When CsMg2Pb2As3 (Pmmm) (in the CsMg2Cd2As3 lattice) is calculated with DFT (LDA), the density of electronic states g(E) within roughly 0.2 eV on either side of the Fermi level is 0.156 states/eV per atom.
We ran r²SCAN + SOC on valence-band holes in Lu4Zr3O12 (P1) (remark: The holes are so heavy that they may hop rather than move in bands, which the calculation assumes) and found that its (S²σ/τ)_max at room temperature is 5.4 ×10¹⁰ W/(m K² s), its (S²σ/τ)_max at T = 600 K is 5.7 ×10¹⁰ W/(m K² s) and its (S²σ/τ)_max at T = 900 K is 5.8 ×10¹⁰ W/(m K² s).
When Au2MnGe (Pmma) is calculated with DFT (r2SCAN), the maximum ρλ over the transport axes is 24.4 ×10⁻¹⁶ Ω m².
When the SrP2 (1 1 -1) surface (P21/c) (P-terminated, with P, Sr and P beneath, from the bulk band edges) is calculated with hybrid DFT (HSE06), the E_vac − E_VBM is 3.98 eV.
We ran DFT (r2SCAN) on Sr3Ce2HfN6 (C2/m) and found that its main component Vzz of the EFG tensor at Ce is 19.3 ×10²¹ V/m², its ηQ(Ce) is 0.01, its main component Vzz of the EFG tensor at Hf is 7.43 ×10²¹ V/m², its ηQ(Hf) is 0.05, its Hf quadrupolar coupling constant CQ (absolute value) is 605 MHz and its highest pure quadrupole resonance frequency of hafnium is 130 MHz.
We ran r²SCAN+rVV10 on SrFeP (P4/nmm) and found that its electron population outside the atomic regions per formula unit is 0.03.
We ran DFT (LDA) on HfSnO4 (Pmn21) (+3% [001] uniaxial strain, lateral dimensions fixed) and found that its strain energy is 8.521 meV per atom and its uniaxial stress σ (positive in tension) is 7.352 GPa.
When Zn2VO(PO4)2 (I4cm) is calculated with r²SCAN+U, the root-mean-square displacement of oxygen along the c axis at 298 K is 0.141 Å and the r.m.s. amplitude of thermal vibration of O transverse to the c-axis at T = 298 K is 0.121 Å.